Calculated properties

crystal, space group, method, result
C4H15B11Br6Pb, P-1, r2SCAN+D3(BJ), unit cell volume 1010 Å³; number of atoms in the cell 74
tetragonal tantalum arsenide, #109, MS2, unit cell volume (8 atoms) 136.1 Å³
trigonal Bi3SeBr7, #156, r2SCAN+rVV10, unit cell volume (11 atoms) 372.8 Å³
orthorhombic Sr3Ga4 intermetallic, #71, vdW-DF3-opt2, unit cell volume 394.6 Å³; number of formula units Z 2; volume per atom 28.18 Å³
Na2MgSiO4, Pc, HSE06 hybrid DFT, unit cell volume (Z = 2) 202.7 Å³; volume per atom 12.67 Å³
monoclinic SrNi(CN)4·5H2O, #12, r2SCAN+rVV10, unit cell volume 1059 Å³; number of formula units Z 4; volume per atom 10.59 Å³
orthorhombic Al4P3N, #38, DFT (PBE), unit cell volume (16 atoms) 286.0 Å³
trigonal calcium europium telluride CaEu2Te3, #164, r2SCAN+rVV10, unit cell volume (6 atoms) 202.1 Å³
C54 titanium disilicide, #70, PET-OMAD-S (machine-learned potential), unit cell volume (24 atoms) 330.9 Å³
tetragonal Sr2CaZn intermetallic, #99, r2SCAN meta-GGA, unit cell volume (Z = 1) 155.0 Å³
hexagonal Hf3Ru3GeAs2, #189, r2SCAN meta-GGA, unit cell volume 144.8 Å³; number of atoms in the cell 9
spinel zinc gallate, -, r2SCAN meta-GGA, unit cell volume (56 atoms) 577.4 Å³; volume per atom 10.31 Å³
cubic MgLiBi intermetallic, #216, SevenNet-0 (machine-learned potential), unit cell volume (12 atoms) 288.6 Å³
orthorhombic IrAgCu2 intermetallic, #25, DFT (PBEsol), unit cell volume (4 atoms) 54.18 Å³
cubic TiAgCu2 intermetallic, #225, DFT (PBE), unit cell volume 231.3 Å³; number of atoms in the cell 16
tetragonal yttrium cobalt silicide YCo3Si, #119, r2SCAN meta-GGA, unit cell volume (10 atoms) 146.7 Å³
MgZnGeSe4, C2/m, SevenNet-0 (machine-learned potential), unit cell volume (28 atoms) 696.4 Å³; volume per atom 24.87 Å³
cubic Ti2MoPd intermetallic, #225, DFT-LDA, unit cell volume (16 atoms) 234.0 Å³
tetragonal MgZr4Zn intermetallic, #123, DFT (PBEsol), unit cell volume 125.0 Å³; number of formula units Z 1; volume per atom 20.84 Å³
orthorhombic CoNi4Al3 intermetallic, #65, DFT (PBEsol), unit cell volume 180.3 Å³; number of formula units Z 2
orthorhombic potassium copper oxide KCuO, #63, r2SCAN meta-GGA, unit cell volume 254.9 Å³; number of atoms in the cell 12; volume per atom 21.24 Å³
orthorhombic FePtPdNi intermetallic, #47, PET-OMat-S (machine-learned potential), unit cell volume 54.36 Å³; number of atoms in the cell 4
tetragonal gold, #139, MACE-MPA-0 (machine-learned potential), unit cell volume (2 atoms) 36.44 Å³
rhombohedral Nb4C3S, #166, r2SCAN meta-GGA, unit cell volume (hexagonal axes) 300.2 Å³; number of formula units Z 3